DFT results

Formula, Symmetry, Functional, Result
double perovskite La2CoPtO6, -, r²SCAN+U, average spin moment per Co atom including induced moments 3 μB
Ti6IrZn, Pm-3, r²SCAN, average spin moment per Ti atom including induced moments 0.61 μB